| Crystal | Symmetry | Functional | Result |
|---|---|---|---|
| La₂AgAl₃ | Fmmm | r²SCAN | real part of the dielectric function at 633 nm -0.20; imaginary part of the dielectric constant at a wavelength of 633 nm 17 |
| NiRhF₆ | R3̄ | r²SCAN+U | highest lattice vibrational frequency 658 cm^-1; frequency of the uppermost LO branch as q → 0 658 cm^-1; average phonon wavenumber 309 cm^-1; Debye temperature from the mean lattice vibrational frequency 592 K; largest gap in the phonon spectrum 48 cm^-1; phonon zero-point energy E_ZP 57.4 meV per atom |